Computed values

| compound | space group | case | theory | remark | top optical phonon [cm⁻¹] |
|---|---|---|---|---|---|
| Au2InSn | R3m, no. 160 | - | PET-OMat-S (machine-learned potential) | without LO-TO splitting | 130 |
| NiFeGaO4 | P4_122, no. 91 | - | r2SCAN+U | without LO-TO splitting | 721 |
| InGa3As4 | Pmm2, no. 25 | - | DFT (r2SCAN) | without LO-TO splitting | 264 |
| Zn2Cd3Se2Te3 | Imm2, no. 44 | 2 GPa | DFT (r2SCAN) | without LO-TO splitting | 205 |
| Mg30ZnNiO32 | P4/mmm | - | r2SCAN+U | without LO-TO splitting | 631 |
| Cs2PtO2 | I4/mmm, no. 139 | - | r2SCAN+rVV10 | without LO-TO splitting | 775 |
| Mo3CAs | Cmcm, no. 63 | - | PET-OMAD-S (machine-learned potential) | without LO-TO splitting | 798 |
| KNaV2O6 | C2/c, no. 15 | - | DFT (r2SCAN) | without LO-TO splitting | 989 |
| TiFe2Co2Au | Imm2, no. 44 | biaxially strained by -1% in the (001) plane | CHGNet 0.3.0 (machine-learned potential) | without LO-TO splitting | 251 |
| Zn2ScPd2 | C2/m, no. 12 | - | DFT (PBEsol) | without LO-TO splitting | 233 |
| GaAl3PAs3 | Cm, no. 8 | lattice parameters set to GaAl3PSb3 values | PET-OMat-S (machine-learned potential) | without LO-TO splitting | 318 |
| Ca2HfOS3 | Immm | - | DFT (PBEsol) | without LO-TO splitting | 542 |